At the HSE06 level, InGaPSb in P2221 shows a computed E$_{gap}$ of 0.4 eV.
At the r2SCAN0 level, Cd$_{2}$Al$_{2}$Se$_{3}$Te$_{2}$ in P$\bar{3}$m1 shows a computed E$_{gap}$ of 2.8 eV.